r2SCAN gives SrPd3Be2 in P6/mmm a formation energy of -0.6 eV per atom.
HSE06+D3(BJ) gives C2H8ClNOGe in P-1 a formation energy of -0.2 eV per atom.